Simulation summary

HNiO2 in C2/m, monoclinic; DFT-PBEsol; volume of the conventional unit cell: 123.2 Å³; number of atoms in the cell: 16; volume per atom: 7.702 Å³
alpha-zirconium; MEAM (force field); volume of the conventional unit cell: 46.33 Å³; number of atoms in the cell: 2; volume per atom: 23.17 Å³
CsInTe2 in I-4m2, tetragonal; MACE-MPA-0 (machine-learned potential); volume of the conventional unit cell: 334.3 Å³; number of atoms in the cell: 8; volume per atom: 41.78 Å³
AlBrF4 in P21/c; DFT (r2SCAN); volume of the conventional unit cell: 174.5 Å³; number of atoms in the cell: 12
PtAl4 in Ccce, orthorhombic; DFT-PBEsol; volume of the conventional unit cell: 347.9 Å³; number of formula units Z: 4
La4Pd3Li in Pmm2, orthorhombic; DFT-PBEsol; volume of the conventional unit cell (8 atoms): 201.2 Å³; volume per atom: 25.15 Å³
Tl4MoS4 in P-43m, cubic; MACE-MPA-0 (machine-learned potential); volume of the conventional unit cell (Z = 1): 264.2 Å³
LiLuS2 in R-3m, rhombohedral; hybrid DFT (HSE06); volume of the conventional unit cell (hexagonal axes, 12 atoms): 233.5 Å³